{"formula": "BaHo2NiO5", "sg": "Immm", "xc": "r²SCAN+U", "elastic constant (C44) [GPa]": 63.5, "elastic constant (C55) [GPa]": 106, "elastic constant (C66) [GPa]": 48.2}
{"formula": "Sc5Ge2Te2", "sg": "Cmce", "case": "(001) surface, top layer 2 Sc, then Ge", "xc": "DFT-r2SCAN", "tensile surface stress averaged over directions [N/m]": 0.3}